First-principles data

W3Mn (Fm-3m)
functional: r2SCAN meta-GGA
net moment: 1.8 μB/formula unit